Computed values

Q: What does PET-OMat-S (machine-learned potential) give for Al2Ti8C3N3 (space group P3m1)?
A: The unit cell volume (Z = 1) is 188.6 Å³.

Q: What does r2SCAN+U give for ReNbO6 (space group P1)?
A: The unit cell volume is 110.2 Å³, the number of formula units Z is 1 and the volume per atom is 13.77 Å³.